First-principles data

Task: estimate the PBE0 result for the Si–Ti complex (Si(Zr)–Ti(Zr)) in monoclinic ZrO2 (P2_1/c) (remark: the host may rearrange around Si_Zr–Ti_Zr(+2)).
Answer: binding energy (positive if they attract) (Si_Zr(+1) + Ti_Zr(+1) → Si_Zr–Ti_Zr(+2)) 0.31 eV

Q: What does HSE06 give for the As–Hf complex (As(Si)–Hf(Si)) in alpha-quartz SiO2 (remark: As_Si–Hf_Si(-1) has rearranged away from the named sites; the host may rearrange around As_Si–Hf_Si(-1))?
A: The binding energy (positive if they attract) (As_Si(-1) + Hf_Si(0) → As_Si–Hf_Si(-1)) is 1.16 eV.

Q: What does HSE06 give for the Si–Zn complex (Si(Ga)–Zn(Ga)) in GaN?
A: The binding energy (positive if they attract) (Fermi level at the valence band's top) is 0.22 eV, the binding energy (positive if they attract) (Fermi level at mid-gap) is 0.56 eV, the binding energy (positive if they attract) (Fermi level at the conduction band's bottom) is 0.56 eV and the binding energy (positive if they attract) (between neutral defects) is 3.42 eV.

Task: estimate the HSE06 result for the Be–C complex (Be(Al)–C(N)) in AlN.
Answer: binding energy (positive if they attract) (Be_Al(0) + C_N(0) → Be_Al–C_N(0)) 1.14 eV, binding energy (positive if they attract) (Be_Al(-1) + C_N(0) → Be_Al–C_N(-1)) 0.39 eV and binding energy (positive if they attract) (Be_Al(-1) + C_N(-1) → Be_Al–C_N(-2)) -0.82 eV

Q: What does r²SCAN give for the F–N complex (F(O)–N(O)) in anatase TiO2 (remark: F_O–N_O(+8) may not be converged; the host may rearrange around N_O(+7); N_O(+7) may not be converged)?
A: The binding energy (positive if they attract) (F_O(+1) + N_O(+7) → F_O–N_O(+8)) is -1.25 eV.

Task: estimate the PBE0 result for P on Si's site next to interstitial H in β-Si3N4 (P63/m) (remark: some electrons of P_Si–H_i(-4) may be the host's own; P_Si–H_i(-4) may not be converged; some electrons of P_Si(-3) may be the host's own).
Answer: binding energy (positive if they attract) (P_Si(-3) + H_i(-1) → P_Si–H_i(-4)) 0.15 eV

Task: estimate the HSE06 result for the Si–Te complex (Si(Ga)–Te(P)) in GaP.
Answer: binding energy (positive if they attract) (Fermi level at the valence band's top) -0.55 eV, binding energy (positive if they attract) (Fermi level at mid-gap) -0.55 eV, binding energy (positive if they attract) (Fermi level at the conduction band's bottom) 0.97 eV and binding energy (positive if they attract) (between neutral defects) 0.97 eV

Task: estimate the PBE0 result for an oxygen–silicon divacancy (V(O)–V(Si)) in zircon-type ZrSiO4 (remark: v_O–v_Si can rearrange into a lower defect; v_Si can rearrange into a lower defect).
Answer: binding energy (positive if they attract) (v_O(+2) + v_Si(-4) → v_O–v_Si(-2)) 5.61 eV and binding energy (positive if they attract) (v_O(+1) + v_Si(-4) → v_O–v_Si(-3)) 3.54 eV

Task: estimate the HSE06 result for Zr on Sc's site next to a vacancy of Sc in cubic Sc2O3 (Ia-3).
Answer: binding energy (positive if they attract) (Fermi level at mid-gap) 0.99 eV, binding energy (positive if they attract) (Fermi level at the conduction band's bottom) 0.02 eV and binding energy (positive if they attract) (between neutral defects) 3.78 eV

Q: What does HSE06 give for the Y–Li complex (Y(Hf)–Li(i)) in baddeleyite-type HfO2?
A: The binding energy (positive if they attract) (Fermi level at mid-gap) is 0.30 eV and the binding energy (positive if they attract) (between neutral defects) is 5.26 eV.

Q: What does HSE06 give for the Al–Li complex (Al(Ga)–Li(Zn)) in ZnGaInO4 (P2/m) (an ordered alloy)?
A: The binding energy (positive if they attract) (Fermi level at the valence band's top) is -0.04 eV, the binding energy (positive if they attract) (Fermi level at mid-gap) is 0.03 eV, the binding energy (positive if they attract) (Fermi level at the conduction band's bottom) is 0.03 eV and the binding energy (positive if they attract) (between neutral defects) is -0.08 eV.

Q: What does r²SCAN give for the Ge–Mg complex (Ge(Ga)–Mg(Ga)) in β-Ga2O3 (C2/m)?
A: The binding energy (positive if they attract) (Ge_Ga(+1) + Mg_Ga(0) → Ge_Ga–Mg_Ga(+1)) is 0.17 eV and the binding energy (positive if they attract) (Ge_Ga(+1) + Mg_Ga(-1) → Ge_Ga–Mg_Ga(0)) is 0.48 eV.

Q: What does r²SCAN give for the Mg–Zn complex (Mg(Cu)–Zn(Cu)) in cuprite Cu2O (remark: the host may rearrange around Mg_Cu–Zn_Cu(+1))?
A: The binding energy (positive if they attract) (Mg_Cu(+1) + Zn_Cu(0) → Mg_Cu–Zn_Cu(+1)) is 0.63 eV.

Task: estimate the r²SCAN result for the Re–Se complex (Re(Mo)–Se(S)) in 2H-MoS2 (remark: the donor level of Re_Mo is probably too deep).
Answer: binding energy (positive if they attract) (Re_Mo(+1) + Se_S(0) → Re_Mo–Se_S(+1)) 0.03 eV and binding energy (positive if they attract) (Re_Mo(0) + Se_S(0) → Re_Mo–Se_S(0)) 0.04 eV

Q: What does HSE06 give for the F–Ti complex (F(C)–Ti(Si)) in 4H-SiC (P6_3mc)?
A: The binding energy (positive if they attract) (F_C(+3) + Ti_Si(0) → F_C–Ti_Si(+3)) is 0.75 eV, the binding energy (positive if they attract) (F_C(+1) + Ti_Si(0) → F_C–Ti_Si(+1)) is 0.88 eV, the binding energy (positive if they attract) (F_C(0) + Ti_Si(0) → F_C–Ti_Si(0)) is 1.80 eV and the binding energy (positive if they attract) (F_C(0) + Ti_Si(-1) → F_C–Ti_Si(-1)) is 2.28 eV.

Q: What does HSE06 give for O on As's site next to Te on As's site in zinc-blende GaAs (F-43m)?
A: The binding energy (positive if they attract) (Fermi level at the valence band's top) is -0.14 eV.